{"compound": "Ba4N2BrCl", "space_group": "R-3m", "method": "r2SCAN+rVV10", "average Bader volume of Ba [Å3]": 27.5, "average Bader volume of N [Å3]": 21.5, "average Bader volume of Br [Å3]": 38.0, "average Bader volume of Cl [Å3]": 33.2}
{"compound": "C9H9NO2", "space_group": "No. 2", "method": "r2SCAN+rVV10", "average Bader volume of C [Å3]": 9.4, "average Bader volume of H [Å3]": 5.2, "average Bader volume of O [Å3]": 17.5, "average Bader volume of N [Å3]": 15.6}
{"compound": "Sr2PtSn3", "space_group": "No. 8", "method": "r²SCAN", "average Bader volume of Sr [Å3]": 20.2, "average Bader volume of Pt [Å3]": 31.3, "average Bader volume of Sn [Å3]": 31.0}
{"compound": "CdInPuBr6", "space_group": "No. 163", "method": "r2SCAN+U", "average Bader volume of Cd [Å3]": 17.2, "average Bader volume of In [Å3]": 33.1, "average Bader volume of Pu [Å3]": 21.8, "average Bader volume of Br [Å3]": 41.2}